[r2SCAN+rVV10] Ba₆P₂NF₃ (C2/m): b-axis hole effective mass = 2.5 m0, mh* (17° from a) = 2.7 m0, hole mass 17° off the ab-plane normal = 29 m0
[r2SCAN+rVV10] SnS₂O₆F₂ (P2₁/c): hole effective mass mh* at 13° to the [10−1] axis = 0.91 m0, b-axis hole effective mass = 3.5 m0, valence-band hole effective mass at an angle of 30° to the reciprocal axis a* = 3.8 m0
[r2SCAN] CsBaPdO₃ (C2/m): b-axis hole effective mass = 2.4 m0, m*h,∥c = 5.0 m0
[r2SCAN] KLi₂PS₄ (I-42m): hole eff. mass (ab plane) = 2.3 m0, m*h,∥c = 1.8 m0
[r2SCAN] PbIn2O5 (Cmcm): m*h,∥c = 0.39 m0, b-axis hole effective mass = 6.5 m0, hole effective mass along a = 42 m0
[r2SCAN+rVV10] C₁₆H₁₆N₄O₃ (P-1): mh* (5° from a) = 11 m0
[r2SCAN+rVV10] PtSnS₄ (C2/m): valence-band hole effective mass at an angle of 3° to the reciprocal axis a* = 0.49 m0, b-axis hole effective mass = 0.82 m0, hole eff. mass (3° from c) = 1.7 m0
[r2SCAN] Li₂CoGeS₄ (Pc): hole effective mass mh* at 20° to the [101] axis = 6.3 m0, b-axis hole effective mass = 6.4 m0, hole effective mass mh* at 12° to the [10−1] axis = 9.9 m0
[r2SCAN] RbAcPtO3 (C2/m): b-axis hole effective mass = 0.95 m0, m*h,∥c = 15 m0
[r2SCAN] Li₂ZrSe₂S (Immm): hole effective mass along a = 0.17 m0, b-axis hole effective mass = 0.82 m0, m*h,∥c = 1.1 m0
[r2SCAN+rVV10] C₁₂H₁₄AgN₇O₃ (C2/c): hole effective mass mh* at 8° to the [101] axis = 1.4 m0, b-axis hole effective mass = 1.7 m0, hole effective mass mh* at 16° to the [10−1] axis = 2.6 m0
[r2SCAN] antiferroelectric orthorhombic sodium niobium oxide (Pbcm): m*h,∥c = 3.2 m0, b-axis hole effective mass = 4.8 m0, hole effective mass along a = 5.0 m0